Calculated properties

compound & space group & functional & remark & result \\
\hline
Li$_{4}$CrReO$_{6}$ & C2 & r²SCAN+SOC & - & orbital contribution to the Cr magnetic moment with spins oriented along [1 0.38 0.03] -0.037 μ_B; orbital contribution to the Re magnetic moment with spins oriented along [1 0.38 0.03] -0.356 μ_B; orbital contribution to the Cr magnetic moment with spins oriented along [0 0.27 1] -0.033 μ_B; orbital contribution to the Re magnetic moment with spins oriented along [0 0.27 1] -0.354 μ_B \\
ZrW$_{2}$VSi$_{4}$ & C2/m & PET-OMat-S (machine-learned potential) & - & heat of formation -0.09 eV atom⁻¹ \\
Ra$_{4}$SrH$_{10}$ & R-3m & r²SCAN & - & strontium electric field gradient (V$_{zz}$) -2.04 ×10²¹ V/m²; (V$_{xx}$ − V$_{yy}$)/V$_{zz}$ at the Sr site 0.00; magnitude of C$_{Q}$(Sr) 15.1 MHz; highest-frequency Sr NQR line 2.51 MHz \\
Ac$_{2}$FeNpO$_{8}$ & P-1 & r²SCAN+U & - & energy above the convex hull 112 meV/atom; ρ 7.98 g/cm³; E$_{form}$ (SOC) -2.962 eV atom⁻¹ \\
KAuSe$_{2}$ & P4/mbm & r²SCAN+rVV10 & - & rms displacement of K along c at 298 K 0.138 angstrom; r.m.s. amplitude of thermal vibration of K transverse to the c-axis at T = 298 K 0.156 angstrom; rms displacement of Au along c at 298 K 0.093 angstrom; r.m.s. amplitude of thermal vibration of Au transverse to the c-axis at T = 298 K 0.121 angstrom; rms displacement of Se along c at 298 K 0.106 angstrom; r.m.s. amplitude of thermal vibration of Se transverse to the c-axis at T = 298 K 0.127 angstrom \\
Tl$_{2}$Cr$_{2}$O$_{7}$ & P-1 & r²SCAN & - & elastic constant C$_{44}$ 4.7 GPa; elastic constant C$_{55}$ 5.2 GPa; elastic constant C$_{66}$ 9.9 GPa; elastic constant C$_{14}$ -3.2 GPa; elastic constant C$_{15}$ -0.6 GPa; elastic constant C$_{16}$ 5.5 GPa \\
Ba$_{4}$ZrO$_{6}$ & R-3c & r²SCAN & - & wavenumber of the most intense infrared band 295 cm^-1; highest infrared intensity among the vibrational modes 2819 km/mol; sum of IR intensities 9367 km/mol; highest polar LO phonon frequency 520 cm^-1 \\
amorphous W$_{76}$La$_{24}$ & - & r²SCAN & a learned potential made the glass & mass density 13.203 g/cm³; per-atom formation energy 0.500 eV atom⁻¹ \\